First-principles data

At the HSE level, orthorhombic CdZnS2 (Pna2_1, orthorhombic) shows a ΔEf of -0.9 eV atom⁻¹.
At the r²SCAN+rVV10 with dielectric-dependent hybrid r²SCAN band edges level, an AlInP2 (100) [zincblende (110)]/AlInAs2 (112) [zincblende (110)] stack, coincidence cell 3 (remark: not checked against measurements) shows a VBM of AlInP2 relative to AlInAs2 of -0.54 eV and a CBM of AlInP2 relative to AlInAs2 of 0.25 eV.